Calculated properties

ZrRhCu(001) surface in P4/nmm
functional: r²SCAN
work function: 4.2 eV

AlB2-type yttrium diboride(0001) surface, terminated by half a layer of Y, with 2 B beneath
functional: r²SCAN
work function: 3.1 eV

C40 NbSi2 in P6422, (10-12) surface
functional: r²SCAN
work function: 4.8 eV
experiment: NbSi2 (P6222): work function 4.2 eV

inverse Heusler Mn2CoGa(110) surface in F-43m, d_slab = 6.0 Å
functional: HSE06
remark: doubtful
work function: 4.6 eV

BaRhIrSn2 in I-4m2, (100) surface, 8.9 Å film
functional: r²SCAN
work function: 3.8 eV

ScVPt2Sn2(010) surface in Pmn21, VPtSn-terminated, with Pt beneath
functional: r²SCAN
work function: 4.5 eV

TaNiB2 in Pnma, (001) surface, ending in B over Ta
functional: r²SCAN
work function: 4.9 eV

ThAgZn(10-12) surface in P63/mmc
functional: r²SCAN
work function: 3.5 eV

Ir2In3 in P-3m1, (0001) surface, 11.0 Å film
functional: PBEsol
work function: 4.5 eV

Ti2Pt2In in P4/mbm, (100) surface, 3.7 Å film
functional: HSEsol
work function: 4.2 eV

RuZn3(001) surface in I4/mmm, terminated by half a layer of Zn, with Zn beneath
functional: r²SCAN
work function: 3.9 eV

Pd5Ag4Zn in P4/mmm, (110) surface, 8.0 Å film
functional: HSE12
work function: 4.6 eV

NiCuSb2(011) surface in Pmma, non-spin-polarized
functional: r²SCAN
work function: 4.6 eV

Ti3Mo3Ge2Si(10-10) surface in P-62m, d_slab = 18.1 Å
functional: PBEsol
work function: 4.3 eV

Ca2LaY(110) surface in P4mm, d_slab = 10.5 Å
functional: HSE12s+SOC
work function: 2.8 eV

Hf2ZrPb in Cmcm, (110) surface
functional: r²SCAN
work function: 3.8 eV

Sr3CaRhO6(02-21) surface in R-3c, O-terminated, with O, SrCaO (out of SrCaO2) and O beneath
functional: r²SCAN
work function: 4.2 eV

Hf3Si2(201) surface in P4/mbm, Si-terminated, with Hf beneath
functional: r²SCAN
work function: 4.2 eV

Hf3Si(111) surface in P42/n
functional: r²SCAN
work function: 4.0 eV

Pd8In2Sb in P4/mmm, (112) surface
functional: r²SCAN
work function: 4.6 eV

Ti3GaN(010) surface in Cmcm, terminated by half a layer of Ga, with 2 Ti beneath
functional: r²SCAN
work function: 5.0 eV

Ca3Pt2(210) surface in P4/mbm
functional: r²SCAN
work function: 2.6 eV

VRuRhZn(110) surface in F-43m, d_slab = 8.4 Å
functional: r2SCAN+SOC
work function: 4.7 eV

Lu2Cu2In in P4/mbm, (101) surface, 9.8 Å film
functional: r2SCAN+SOC
work function: 3.3 eV

Pd2AuSn4(10-11) surface in R-3m, d_slab = 11.2 Å
functional: optPBE-vdW
remark: doubtful
work function: 4.4 eV

Sc3RuSi3(101) surface in Pnma, Si-terminated, with Sc, Sc and Si beneath
functional: r²SCAN
work function: 3.8 eV

Ti4Al3(0001) surface in P63/m, d_slab = 9.0 Å
functional: r²SCAN
work function: 4.4 eV

NiIrO4(100) surface in Cmmm, O-terminated, with NiIrO2 beneath
functional: r²SCAN
work function: 6.8 eV

Hf3Zn2(110) surface in P4/mmm, d_slab = 9.1 Å
functional: r2SCAN+SOC
work function: 4.3 eV

SrRhPt(011) surface in Imma, Pt-terminated, with Sr beneath
functional: r²SCAN
work function: 3.0 eV

ScRh3Ga2(100) surface in Cmmm
functional: r²SCAN
work function: 4.4 eV

GdFeAl4(120) surface in P21/m
functional: r²SCAN
work function: 4.1 eV